A Zn dopant on a Mg site in Cs4Mg3H10 in Cmce (site 4a at 0 0 0) was studied in HSE06, where its trap level Et − Ev (0/+2) equals 1.81 eV and its trap depth Ec − Et (0/+2) equals 2.46 eV.
Within HSE06, Y vacancy in Y4Hf3O12 in P-1 (site 2i at 0.11 0.13 0.4) is found to have a trap level Et − Ev (0/+1) of 1.11 eV and a donor ionization energy (0/+1) of 5.00 eV.